DFT results

compound; space group; system; theory; result
HfTiTaPd; P4mm; (110) surface, 11.4 Å film; r2SCAN; "average nearest-neighbor distance ⟨d_NN⟩ 2.722 angstrom; slab thickness between the outermost nuclei 9.318 angstrom; shortest nearest-neighbor distance 2.619 angstrom"
La5RhAg2; Pnma, No. 62; -; r2SCAN; E_f -0.38 eV per atom